TaWC2 [P4/mmm] by optB86b-vdW → volume of the unit cell (4 atoms) 43.10 Å³
NbW2Mo2C5 [P3m1] by r²SCAN → volume of the conventional unit cell 106.0 Å³, number of atoms in the cell 10, volume per atom 10.60 Å³
MnTi3N4 [R-3m] by r²SCAN → unit cell volume (hexagonal axes) 233.3 Å³, number of atoms in the cell 24
LiInGe2O6 [C2/c] by r²SCAN → volume of the unit cell (Z = 4) 484.0 Å³
La2Pt3Pd4 [Fmmm] by PBEsol → unit cell volume (Z = 4) 661.4 Å³
Ba2TiPbO6 [P4/mmm] by RPBE → volume of the unit cell (Z = 1) 152.8 Å³, volume per atom 15.28 Å³
MnSn2O2Cl2 [C2/m] by rVV10 (remark: not the ground state) → unit cell volume 284.3 Å³, number of formula units Z 2
NaAl(PO4)F [C2/c] by r²SCAN → volume of the conventional unit cell 326.7 Å³, number of formula units Z 4
FeTi16Sn3O40 [P1] by HSEsol → volume of the unit cell (Z = 1) 621.6 Å³
orthorhombic SiS2 by PBE+D3(BJ) → cell volume V (Z = 4) 285.4 Å³
CaB2GeO6 [R-3] by r²SCAN+rVV10 → unit-cell volume (hexagonal axes, 30 atoms) 297.3 Å³
Bi2O2Se [I4/mmm] by PET-OMAD-S (machine-learned potential) → volume of the conventional unit cell (Z = 2) 181.8 Å³
lonsdaleite Ge by PBEsol → cell volume (4 atoms) 91.27 Å³
GeSn9 [R3m] by LDA → unit cell volume (hexagonal axes) 981.0 Å³, number of formula units Z 3
KCl by PBE+D3 → volume of the conventional unit cell 259.6 Å³, number of atoms in the cell 8
Cs3NaAu2AsP [Pm] by OFR2 → unit cell volume (8 atoms) 286.7 Å³
Cs2Pb2(CO3)2(O2) [C2/m] by r²SCAN → conventional cell volume (28 atoms) 526.1 Å³
CuFeHf2O6 [P21/c] by r²SCAN+U → volume of the conventional unit cell 978.4 Å³, number of atoms in the cell 80, volume per atom 12.23 Å³
L11 PdPt by r²SCAN → conventional cell volume (hexagonal axes, 6 atoms) 90.60 Å³
ZrSnO4 [P-3m1] by LDA → cell volume V (6 atoms) 78.57 Å³, volume per atom 13.10 Å³
ZrMn2 [R-3m] by r²SCAN → cell volume (hexagonal axes) 298.1 Å³, number of formula units Z 6
Ta2Si [I4/mcm] by r²SCAN → volume of the unit cell (Z = 4) 192.1 Å³
Al2AsSb [R3m] by PBE → cell volume (hexagonal axes) 321.0 Å³, number of formula units Z 3
Zn3S2Se [P31m] by PET-OMat-S (machine-learned potential) → unit cell volume 255.8 Å³, number of atoms in the cell 12, volume per atom 21.32 Å³